Computed values

r²SCAN gives Mg3ZnO4 (Cmmm) a net moment of 0.00 μB/formula unit.
PBEsol gives Co$_3$Fe$_3$Pt$_2$ (Fmmm) (remark: another spin order may be lower) a net magnetic moment of 13.56 μB per formula unit.
r2SCAN+rVV10 gives As$_2$TeZr$_2$ (P$\bar{3}$m1) a magnetic moment of 0.00 μB/formula unit.
r²SCAN gives Co$_2$H (P$\bar{3}$m1) a magnetic moment of 3.37 μB per formula unit.
PBE gives FeO$_6$Sr$_2$Te (Fm$\bar{3}$m) (remark: another spin order may be lower) a total spin moment of 4.12 μB/formula unit.
LDA gives AlF$_6$Mo (Fm$\bar{3}$m) (remark: other calculations of this phase find no net moment) a total spin moment per formula unit of 3.00 μB.
r²SCAN predicts that Cl$_6$MoNi (R$\bar{3}$) has a net magnetic moment of 0.00 μB per formula unit.
PBEsol predicts that MgPd$_2$Y$_2$ (P4/mbm) has a total magnetic moment per formula unit of 0.00 μB.
HSE06 predicts that Co$_5$Ge$_6$Pd$_3$Sn$_2$Sr$_4$ (Fmm2) (remark: doubtful; another spin order may be lower) has a magnetic moment of 8.97 μB/formula unit.
HSE06+D3 gives MoS$_8$W$_3$ (P$\bar{6}$m2) a magnetic moment of 0.00 μB/formula unit.
PBE predicts that Co$_6$FeNi$_5$ (P3m1) (remark: another spin order may be lower) has a magnetic moment of 15.58 μB/formula unit.
PBE predicts that NaBa3Ru2O9 (P63/mmc) (remark: not the ground state) has a net moment per formula unit of 5.00 μB.